DFT results

NbHSeS [R3m] was studied in r2SCAN+rVV10, where its closest Nb–H contact distance equals 1.95 angstrom, its closest Nb–S contact distance equals 2.52 angstrom and its closest H–Se contact distance equals 2.60 angstrom.

the rubidium beryllium hydride Rb$_4$BeH$_6$ [Cm] was studied in DFT-r2SCAN, where its calculated E$_g$ equals 3.63 eV.

Within DFT-r2SCAN, Zr5Zn4In [P4/mmm] is found to have an interband ε$_2$ at 3 eV of 16 and an interband ε$_2$ at 5 eV of 7.2.

Within r2SCAN shifted to the HSE06 gap, Ba2ErNbO6 [Fm-3m] (remark: 4f levels left out) is found to have a refractive index extrapolated to infinite wavelength of 2.06, an optical dielectric constant of 4.23, a real refractive index (589 nm) of 2.11, a ν$_d$ of 31, an E$_{onset}$ (direct absorption, α = 1/μm) of 4.72 eV and a calculated excess of the optical onset over the energy gap of 0.23 eV.

Within r2SCAN+rVV10, the rubidium cerium protactinium sulfide Rb$_4$CePa$_3$S$_{12}$ [Im$\bar{3}$m] is found to have a closest Pa–S contact distance of 2.58 angstrom, a closest Ce–S contact distance of 2.68 angstrom and a closest Rb–S contact distance of 3.72 angstrom.

Within r2SCAN with HSE06 band edges, a barium-on-potassium substitution (Ba$_\text{K}$) in KCa$_4$(BO$_3$)$_3$ [Ama2] is found to have a PL FWHM (300 K, hole capture, initial charge 0) of 0.65 eV.

Within TASK, the (100) surface plane of Ni$_2$CuIn intermetallic [I$\bar{4}$m2] (9.3 Å slab) is found to have a density of electronic states g(E) within roughly 0.2 eV on either side of the Fermi level of 0.645 states/eV per atom.

the manganese aluminum oxide MnAlO$_4$ [I4$_1$md] was studied in r2SCAN+U, where its interband ε$_2$ at 0.5 eV equals 24, its interband ε$_2$ at 0.75 eV equals 8.2, its interband ε$_2$ at 1 eV equals 3.8, its interband ε$_2$ at 1.25 eV equals 2.4, its interband ε$_2$ at 1.5 eV equals 1.8 and its interband ε$_2$ at 2 eV equals 2.2.

Fe3Al9Si [P63/mmc] was studied in DFT-r2SCAN, where its ⟨μ$_{spin}$(Fe)⟩ including induced moments equals 1.19 μB.

the (001) AgCuHgSnTe$_4$ surface [I$\bar{4}$] (half a layer of Te termination above AgCu) was studied in r2SCAN+rVV10, where its workfunction equals 5.11 eV.

A zinc-on-nickel substitution (Zn$_\text{Ni}$) in Zr$_4$NiGa intermetallic [I422] (1-in-4 replacement) was studied in DFT-PBEsol, where its substitution energy E$_{sub}$ equals 0.38 eV.

Within DFT-r2SCAN, HfTiIr$_2$Cu$_2$Ga$_2$ [P$\bar{4}$m2] is found to have a 11 component of the elastic stiffness tensor in Voigt notation of 264 GPa, a 12 component of the elastic stiffness tensor in Voigt notation of 122 GPa, a 13 component of the elastic stiffness tensor in Voigt notation of 184 GPa, a 33 component of the elastic stiffness tensor in Voigt notation of 204 GPa, a 44 component of the elastic stiffness tensor in Voigt notation of 68.2 GPa and a 66 component of the elastic stiffness tensor in Voigt notation of 19.5 GPa.

Within DFT-HSE06, the strontium iron molybdenum oxide Sr3FeMoO7 [I4mm, tetragonal] is found to have an optical dielectric constant of 4.80, a refraction index of 2.19, an optical birefringence of 0.148, a sub-gap reflectivity R of 0.139 and an electronic contribution to the polarizability of 21.6 Å³ per formula unit.

the potassium chromium oxide K$_3$CrO$_4$ [Fmm2] was studied in r2SCAN+U and HSE06, where its optical dielectric constant equals 2.73, its ionic dielectric constant equals 5.72, its refraction index equals 1.65, its optical birefringence equals 0.024, its sub-gap reflectivity R equals 0.060 and its electronic contribution to the polarizability equals 12.0 Å³ per formula unit.

Within DFT-r2SCAN, Na$_4$MgTeO$_6$ [C2] is found to have a closest Te–O contact distance of 1.95 angstrom, a closest Mg–O contact distance of 2.13 angstrom and a closest Na–O contact distance of 2.27 angstrom.

Within r2SCAN+rVV10, the yttrium zinc tantalum nitride Y$_2$Zn$_2$TaN$_5$ [C2] is found to have a total magnetic moment per atom of 0.00 μB per atom.

Within DFT-r2SCAN, the aluminum germanide Al$_4$Ge$_3$ [Amm2] is found to have a crystallographic density D$_x$ of 4.08 g/cm³, an E$_{hull}$ (compound itself excluded from the hull) of 18 meV atom⁻¹, an atomization energy per atom of 3.70 eV per atom and a D(E$_F$) of 0.23 per eV per atom.

SiO$_2$ [Cc] was studied in DFT-r2SCAN, where its hole mass 4° off the c-axis equals 1.4 m₀, its hole effective mass along the b axis equals 6.6 m₀ and its m* of holes at 4° from the normal to (100) equals 18 m₀.

Within DFT-r2SCAN, the strontium iodide SrI$_2$ [Pnma] is found to have a total magnetic moment per atom of 0.00 μB per atom.

Within DFT-r2SCAN, Co$_5$Ir$_3$ intermetallic [C2/c] is found to have a nearest-neighbour spacing d(Co–Co) of 2.52 angstrom, a closest Co–Ir contact distance of 2.53 angstrom and a nearest-neighbour spacing d(Ir–Ir) of 2.56 angstrom.

Within N12, Co3Ge [I4/mmm] is found to have a density of electronic states g(E) within roughly 0.2 eV on either side of the Fermi level of 1.346 states/eV per atom, an average Fermi velocity of 1.905 10⁵ m/s, a spin polarization near E$_F$ of -41.84 % and a maximum local spin moment of 1.181 μB.

the titanium molybdenum gallium carbide TiMoGaC [P$\bar{6}$m2] was studied in DFT-r2SCAN, where its perceptual lightness L* equals 74, its CIELAB a* equals 5, its b* (CIELAB color) equals -2 and its chroma (C*$_{ab}$) equals 5.

In the lab, Cd(OH)2 (P-3m1) shows a refractive index of 1.802 (at 589 nm, middle principal value). Cd(OH)$_2$ [Cm] was studied in DFT-r2SCAN, where its optical dielectric constant equals 3.22, its ionic dielectric constant equals 4.26, its refraction index equals 1.80, its optical birefringence equals 0.024, its sub-gap reflectivity R equals 0.081 and its electronic contribution to the polarizability equals 5.07 Å³ per formula unit.

Within DFT-r2SCAN, the strontium palladium silicide Sr$_2$Pd$_3$Si$_2$ [C2/m] is found to have an interband ε$_2$ at 3 eV of 10 and an interband ε$_2$ at 5 eV of 4.7.